Simulation summary

When NbFeSb (F-43m) is calculated with DFT (r2SCAN), the unit-cell volume (Z = 4) is 208.0 Å³.
We ran SevenNet-l3i5 (machine-learned potential) on monoclinic Zn3MgO4 (Cm) and found that its unit cell volume is 197.9 Å³ and its number of atoms in the cell is 16.